DFT results

Calculations on CsPt4O8 in R-3m with HSE06 (remark: the magnetic order is undecided) yield an energy of the lowest non-ferromagnetic order relative to the ferromagnetic state of 0.0 meV per magnetic atom. With PBEsol+D3(BJ), we obtain for Al2TeSSe in Cc a directional harmonic mean hole mass ⟨1/mh*⟩⁻¹ of 0.709 m₀. Calculations on NaLi2NpBr6 in R3 with r2SCAN+U yield a ΔE_hull of 38 meV per atom and a D_calc of 4.37 g/cc. Calculations on ZnSiN2 in R-3m (+1% uniaxial deformation along [0001]) with r²SCAN yield an average lateral strain of -0.132 %. With r2SCAN+U, we obtain for inverse spinel NiGa2O4 in P4_122 (600 K) an a-axis lattice thermal conductivity of a single 100 nm grain of 7.6 W m-1 K-1, a κL ∥ b (within one 100 nm grain) of 7.6 W m-1 K-1 and a lattice thermal conductivity along the c axis within a single 100 nm grain of 7.9 W m-1 K-1. With r²SCAN, we obtain for Y2Ni2Ir2P3 in I-4m2 a 450 nm reflectance of 46 %, a 550 nm reflectance of 43 %, a 633 nm reflectance of 49 % and a 650 nm reflectance of 50 %. Calculations on Li2SnS3 in Cc with r²SCAN yield a heat of formation of -1.1 eV atom⁻¹. Calculations on Y4GeBiSe2 in Imma ((001) biaxial strain, ε = -3%) with r²SCAN yield a volume of 25 A^3/atom.